{"formula": "Rb2NaBiF6", "sg": "Fm-3m", "xc": "HSE06", "magnetic moment [μB per formula unit]": 0.00}
{"formula": "Cs3RbPdI2", "sg": "R-3m, No. 166", "xc": "PBE", "magnetic moment [μB/formula unit]": 0.00}